AgCu3F7 [P-1] | DFT-r2SCAN | lattice vibrational entropy at 50 K: 37 J/(mol K) | lattice vibrational entropy at 100 K: 103 J/(mol K) | lattice vibrational entropy at 200 K: 222 J/(mol K) | lattice vibrational entropy at 298 K: 311 J/(mol K) | lattice vibrational entropy at 600 K: 490 J/(mol K) | lattice vibrational entropy at 1000 K: 626 J/(mol K)
MnPtCr2O8 [Cmmm] | r2SCAN+U | formation energy relative to the convex hull: 11 meV/atom | density of states at the Fermi energy: 0.25 per eV per atom | band value of the electronic specific heat coefficient: 7.1 mJ/(mol K²) | volumetric mass density: 6.80 g/cm³ | formation energy with SOC: -1.683 eV/atom